Calculated properties

With r²SCAN+rVV10, we obtain for NiAl(110) on B-ended TiB2(0001) (aluminium diboride structure) a work of interfacial separation per unit area of 3.91 J/m2, a W_ad (capped at 2γ_metal) of 3.91 J/m2, a θ_c of 17 deg and an equilibrium interface separation d_eq of 1.83 Å.
With GGA-PBEsol, we obtain for tetragonal Ir4Co3Ni3 (P4/mmm) (1 + 1 superlattice) an E_form of 0.06 eV atom⁻¹.